compound	space group	functional	maximum polar LO phonon wavenumber [cm⁻¹]
Lu3 O6 Sc1	R-3, #148	r2SCAN meta-GGA	654
Ca3Cr2O8	C2	r²SCAN+U and HSE06	983
Sr3LaMn2W2O12	P1	r²SCAN+U and HSE06	797
Ag1 Bi5 Se8	F-43m, #216	r²SCAN and r²SCAN+rVV10	183